Computed values

Nb$_{6}$O$_{16}$Sr (space group Amm2, no. 38), p-type transport; r2SCAN+SOC; thermoelectric power (TEP) at room temperature with doping of 1e+18 per cubic centimetre: 660 uV/K; thermoelectric power (TEP) at room temperature with doping of 1e+19 per cubic centimetre: 461 uV/K; thermoelectric power (TEP) at room temperature with doping of 1e+20 per cubic centimetre: 263 uV/K; thermoelectric power (TEP) at room temperature with doping of 1e+21 per cubic centimetre: 72 uV/K